First-principles data

formula & space group & method & result \\
\hline
tetragonal Sr$_{2}$Rh$_{4}$CuSn$_{3}$ & P-4m2, No. 115 & DFT (r2SCAN) & magnitude of the Cu quadrupole coupling constant 1.06 MHz; highest ν$_{NQR}$(Cu) 0.530 MHz \\
trigonal Rb$_{3}$Mn$_{2}$GeBr$_{9}$ & P-3m1, No. 164 & r2SCAN+U+rVV10 & magnitude of the Ge quadrupole coupling constant 0.226 MHz; highest ν$_{NQR}$(Ge) 0.038 MHz \\
monoclinic LiICl$_{6}$ & C2/m, No. 12 & r2SCAN+rVV10 & magnitude of the I quadrupole coupling constant 33.0 MHz; highest ν$_{NQR}$(I) 9.54 MHz \\
orthorhombic Ba$_{7}$In$_{2}$SbN$_{2}$ & Cmmm, No. 65 & r2SCAN+rVV10 & magnitude of the Sb quadrupole coupling constant 8.07 MHz; highest ν$_{NQR}$(Sb) 2.33 MHz; N-site V$_{zz}$ 0.69 ×10²¹ V/m²; η of the EFG at N 0.15; magnitude of the N quadrupole coupling constant 0.340 MHz; highest ν$_{NQR}$(N) 0.268 MHz \\
KTl2InBr4 & P2/m & r2SCAN+rVV10 & magnitude of the In quadrupole coupling constant 5.23 MHz; highest ν$_{NQR}$(In) 0.863 MHz \\
monoclinic TaSe$_{2}$I$_{2}$ & C2/m, No. 12 & r2SCAN+rVV10 & magnitude of the I quadrupole coupling constant 680 MHz; highest ν$_{NQR}$(I) 186 MHz \\
rhombohedral Sc$_{2}$NiOs$_{3}$ & R-3m, No. 166 & DFT (r2SCAN) & magnitude of the Ni quadrupole coupling constant 9.69 MHz; highest ν$_{NQR}$(Ni) 4.84 MHz \\
orthorhombic BaLaAuO$_{3}$ & Cmcm, No. 63 & DFT (r2SCAN) & magnitude of the La quadrupole coupling constant 109 MHz; highest ν$_{NQR}$(La) 22.6 MHz \\
tetragonal TbZrSb & I4/mmm, No. 139 & r2SCAN+rVV10 & magnitude of the Sb quadrupole coupling constant 28.8 MHz; highest ν$_{NQR}$(Sb) 8.63 MHz \\
monoclinic ZnMnGa$_{4}$Se$_{8}$ & C2, No. 5 & r2SCAN+rVV10 & magnitude of the Mn quadrupole coupling constant 4.27 MHz; highest ν$_{NQR}$(Mn) 1.22 MHz \\
TaNbPd & I4mm & DFT (r2SCAN) & magnitude of the Nb quadrupole coupling constant 34.0 MHz; highest ν$_{NQR}$(Nb) 5.66 MHz; Pd-site V$_{zz}$ -1.45 ×10²¹ V/m²; η of the EFG at Pd 0.00; magnitude of the Pd quadrupole coupling constant 23.1 MHz; highest ν$_{NQR}$(Pd) 6.94 MHz \\
orthorhombic TaVRhPt & Pmmm, No. 47 & DFT (r2SCAN) & magnitude of the V quadrupole coupling constant 0.830 MHz; highest ν$_{NQR}$(V) 0.178 MHz; Rh-site V$_{zz}$ -2.00 ×10²¹ V/m² \\